* MoCrSe2S2 (P-6m2, no. 187): DFT-r2SCAN Curie Weiss temperature -1330 K
* ZnTa2Ti2 (Fmmm, no. 69): DFT-r2SCAN Curie Weiss temperature 228 K
* Co2(AsO4)Cl (P21/m): r2SCAN+U Curie Weiss temperature -55 K
* V5MnCl12 (C2/m, no. 12): r2SCAN+U+rVV10 Curie Weiss temperature -141 K
* TiBrCl (Pmn2_1, no. 31): r2SCAN+U+rVV10 Curie Weiss temperature -140 K
* VMnSb2O8 (Cmmm, no. 65): r2SCAN+U Curie Weiss temperature -94 K
* wurtz-kesterite FeAg2SiS4: DFT-r2SCAN Curie Weiss temperature -34 K
* CaNbWO6 (Pc): r2SCAN+U Curie Weiss temperature -15 K